{"formula": "FeCo2B", "sg": "Pnma, no. 62", "xc": "r²SCAN + spin-orbit coupling", "orbital contribution to the Co magnetic moment with spins oriented along the c axis [Bohr magnetons]": 0.052, "μ_orb of Co (spins ∥ b) [Bohr magnetons]": 0.052}
{"formula": "KLaP4O12", "sg": "P2_1, no. 4", "xc": "r²SCAN", "elastic tensor component C11 [GPa]": 76.5, "elastic tensor component C12 [GPa]": 15.0, "elastic tensor component C13 [GPa]": 34.1, "elastic tensor component C22 [GPa]": 82.7, "elastic tensor component C23 [GPa]": 27.3, "elastic tensor component C33 [GPa]": 89.1}
{"formula": "BaCu5AgP2", "sg": "P4/mmm, no. 123", "xc": "r²SCAN", "L* value": 73, "a* value": -3, "CIELAB yellow-blue coordinate b*": 9, "CIELAB chroma": 10}
{"formula": "CrVO4-type TlPO4", "case": "neutral V_O center, Wyckoff position 8f (0, 0.26, 0.07), in the O-rich limit", "xc": "r²SCAN", "formation energy before geometry optimization [eV]": 4.06, "change in total magnetic moment [Bohr magnetons]": 0.0}
{"formula": "Na3BeAlSi2O8", "sg": "P21212", "xc": "r²SCAN", "phonon free energy at 50 K [meV/atom]": 87, "phonon free energy at 100 K [meV/atom]": 85, "phonon free energy at 200 K [meV/atom]": 78, "phonon free energy at 298 K [meV/atom]": 65, "phonon free energy at 600 K [meV/atom]": -8, "phonon free energy at 1000 K [meV/atom]": -157}
{"formula": "spinel Lu2MgSe4(100) surface", "xc": "r²SCAN+rVV10", "remark": "may be polar", "E_surf [J/m²]": 0.88}
{"formula": "YMgAl4", "sg": "Immm, no. 71", "xc": "r²SCAN", "hyperbolic bandwidth [eV]": 0.00, "average interband dielectric loss factor ε″ over the 800–2500 nm band": 39}
{"formula": "W(100) [Im-3m] with a BeO(11-20) [P6_3mc] overlayer", "xc": "r²SCAN+rVV10", "remark": "this method missed its lab check", "bulk static εr of the film material along the surface normal": 6.71, "optical permittivity ε_opt of the film material (bulk crystal, along the film normal)": 2.95}
{"formula": "SrNi2Sn", "sg": "Pmma", "xc": "r²SCAN", "⟨q_Bader⟩(Sr) [e]": 1.32, "⟨q_Bader⟩(Ni) [e]": -0.37, "⟨q_Bader⟩(Sn) [e]": -0.57}
{"formula": "Zn(N3)2", "sg": "C2, no. 5", "xc": "r²SCAN", "elastic tensor component C46 [GPa]": 1.0}
{"formula": "Zn6Se5Te", "sg": "P-3m1", "xc": "vdW-DF-C09", "N(E) within ~0.4 eV of EF [states/eV per atom]": 0.181}
{"formula": "KLaS2(0001) [R-3m] with a Ti2GaN(0001) [P6_3/mmc] overlayer, coincidence cell 2", "xc": "r²SCAN+rVV10", "remark": "this method failed a lab check: work of separation", "work of interfacial separation [J/m²]": 0.263}
{"formula": "LiNbO3-type LiTaO3", "case": "biaxial ε∥ = +1.5%, (0001) plane", "xc": "PET-OMat-S+D3(BJ) (machine-learned potential)", "κl,avg (300 K) [W/m-K]": 5.769, "basal-plane (⊥ c) lattice thermal conductivity at T = 300 K [W/m-K]": 5.098, "lattice contribution to the c-axis thermal conductivity at 300 K [W/m-K]": 7.110, "direction-averaged lattice contribution to the thermal conductivity at 300 K with every element isotopically pure [W/m-K]": 5.781, "measured": "unstrained LiTaO3 (R3c): thermal conductivity = 4.4 W/(m K) (298 K)"}
{"formula": "Zr3TaSe8", "sg": "R-3m", "xc": "r²SCAN+rVV10", "mean Zr Bader volume [Å^3]": 13.3, "mean Ta Bader volume [Å^3]": 13.6, "mean Se Bader volume [Å^3]": 31.0}
{"formula": "ScAl2Se4", "sg": "R-3m, no. 166", "xc": "vdW-DF-cx", "total magnetic moment per atom [μ_B/atom]": 0.00}
{"formula": "TaVPt2", "sg": "Cmmm", "xc": "r²SCAN", "zz component of the V electric-field-gradient tensor in its principal axis system [×10²¹ V/m²]": 1.49, "asymmetry parameter of the electric field gradient at V": 0.55}